Co3RhAs4 [Pm] was studied in r²SCAN with spin–orbit coupling, where its orbital moment μ_L of Rh for b-axis magnetisation equals -0.006 μB. Holes in ErAlGe [Cmcm] was studied in r²SCAN with spin–orbit coupling (remark: The undoped crystal's own electrons and holes change the coefficient by 10 μV/K or more up to 10²¹ per cm³ at 300 K, up to 10²¹ at 600 K and up to 10²¹ at 900 K, and the second set's often at heavier doping and lower temperature too. Those values hang on the overlap, and on giving electrons and holes the same relaxation time. r2SCAN can close a real gap), where its (PF/τ)_max (300 K) equals 1.9 ×10¹⁰ W/(m K² s), its (PF/τ)_max (600 K) equals 4.9 ×10¹⁰ W/(m K² s) and its (PF/τ)_max (900 K) equals 7.0 ×10¹⁰ W/(m K² s). Within r2SCAN meta-GGA, HfPt6Sb [P4/mmm] is found to have a shortest Hf–Pt distance of 2.81 Å, a nearest-neighbour spacing d(Pt–Pt) of 2.81 Å and a shortest Pt–Sb distance of 2.84 Å. Within r2SCAN meta-GGA, SrCa6O(PO4)4 [R-3m] is found to have an effective mass of holes in the a–b plane of 9.8 m_e. ordered Zr0.2Ti0.8Ir [P4/mmm] was studied in r2SCAN meta-GGA, where its mean Bader atomic volume of zirconium equals 13.3 Å^3, its mean Bader atomic volume of titanium equals 8.8 Å^3 and its mean Bader atomic volume of iridium equals 21.1 Å^3. Within r²SCAN+U, Y2CoTiO6 [P21/c] (temp. 600 K) is found to have a 3rd-order/2nd-order force ratio in percent for thermal displacements with classical statistics of 20, a four-phonon scattering as a percentage of all scattering of heat-carrying phonons of 13 and a percentage of lattice thermal conductivity from wave-like tunnelling of 29. Pd4P [I41/a] was studied in r2SCAN meta-GGA, where its computed bandgap equals 0.0 eV. Within r2SCAN meta-GGA, half-Heusler ScNiBi(100) surface (terminated by a half layer of Ni, with ScBi beneath) is found to have a surface energy σ of 1.3 J m⁻². Within DFT (PBEsol), Ti5W4 [P-3m1] is found to have a second-order elastic constant C33 of 242.9 GPa, a second-order elastic constant C44 of 40.52 GPa, a Poisson's ratio ν_H in the Hill approximation of 0.385, a v_L (polycrystal) of 4.564 km/s, a transverse sound velocity v_t of the polycrystalline aggregate of 1.976 km/s and a Debye temperature (elastic) of 265.0 K. ordered Sr0.5Ca0.5Sn2O5 [P1] was studied in MACE-MPA-0 (machine-learned potential), where its formation energy per atom equals -2.1 eV per atom. Within r²SCAN+rVV10, Tl3HoSc2Te6 [C2/m] (remark: 4f levels left out) is found to have an E above hull of 4 meV per atom, a calculated density of 7.07 g/cm^3 and a ΔE_f with SOC of -1.089 eV per atom. LiBaTmCl6 [P-31c] was studied in r²SCAN+rVV10 (remark: 4f levels left out), where its E above hull equals 36 meV per atom and its calculated density equals 3.44 g/cm^3.